r²SCAN run on Mg4In3 (space group I4/mmm, tetragonal) finished: In 5s partial density of states at the Fermi level per eV per In atom = 0.12, In 5p partial density of states at the Fermi level per eV per In atom = 0.40